Simulation summary

## KNa₂UF₆ (#146)
r2SCAN+U results
energy above the ground-state hull: 81 meV/atom
density ρ: 4.48 g/cm^3

## LiSbS₂ (#148)
DFT-r2SCAN results
energy above the ground-state hull: 16 meV/atom
cohesive energy (E_coh): 3.28 eV/atom
density ρ: 3.60 g/cm^3
formation energy with SOC: -0.766 eV/atom

## C₆H₆CdCl₂N₄ (#14)
r2SCAN+rVV10 results
energy above the ground-state hull: 156 meV/atom
cohesive energy (E_coh): 4.67 eV/atom
density ρ: 2.35 g/cm^3

## Cs2PuBr4 (I4/mmm)
r2SCAN+U results
energy above the ground-state hull: 6 meV/atom
density ρ: 4.34 g/cm^3

## CsCuO (#63)
r2SCAN+rVV10 results
energy above the ground-state hull: 0.0 meV/atom
cohesive energy (E_coh): 3.68 eV/atom
density ρ: 4.67 g/cm^3

## Ge2BrCl3 (C2/m)
r2SCAN+rVV10 results
energy above the ground-state hull: 50 meV/atom
cohesive energy (E_coh): 3.07 eV/atom
density ρ: 3.23 g/cm^3

## Cr2UO6 (P-31m)
r2SCAN+U results
energy above the ground-state hull: 0.0 meV/atom
density ρ: 7.25 g/cm^3
lab value: Cr2UO6 (phase not stated): density = 7.31 g/cm³ (calculated from X-ray cell, powder X-ray diffraction)

## SrZn(OH)₄·H₂O (#2)
DFT-r2SCAN results
energy above the ground-state hull: 0.0 meV/atom
cohesive energy (E_coh): 3.93 eV/atom
density ρ: 3.06 g/cm^3

## MnGaTaO6 (P42nm)
r2SCAN+U results
energy above the ground-state hull: 26 meV/atom
density ρ: 7.19 g/cm^3
formation energy with SOC: -2.442 eV/atom

## CsK2IrH6 (Fm-3m)
DFT-r2SCAN results
energy above the ground-state hull: 43 meV/atom
cohesive energy (E_coh): 2.77 eV/atom
density ρ: 4.11 g/cm^3
formation energy with SOC: -0.415 eV/atom

## K₃LiPa₃S₈ (#166)
r2SCAN+rVV10 results
energy above the ground-state hull: 76 meV/atom
cohesive energy (E_coh): 5.05 eV/atom
density ρ: 4.32 g/cm^3

## AgSiBO4 (I-4)
DFT-r2SCAN results
energy above the ground-state hull: 40 meV/atom
cohesive energy (E_coh): 5.80 eV/atom
density ρ: 4.46 g/cm^3